{"compound": "(0 1 0)-oriented CuGe2As3 surface", "space_group": "Cc, #9", "system": "CuGeAs2-terminated, with Ge2As2 beneath", "method": "DFT-r2SCAN", "surface energy [J/m²]": 0.72}